Simulation summary

1. Ti₅WCo₄ [P4/mmm]: r2SCAN ΔE_hull 39 meV per atom, cohesion energy 5.33 eV/atom, density of states at the Fermi energy 0.64 per eV per atom, unrenormalized Sommerfeld coefficient γ_0 15.1 mJ/(mol K²), volumetric mass density 7.87 g/cm3, ΔH_f (incl. SOC) -0.296 eV/atom
2. Zr2Mn [P-3m1]: r2SCAN ΔE_hull 169 meV per atom, cohesion energy 4.79 eV/atom, density of states at the Fermi energy 0.67 per eV per atom, unrenormalized Sommerfeld coefficient γ_0 4.77 mJ/(mol K²), volumetric mass density 6.47 g/cm3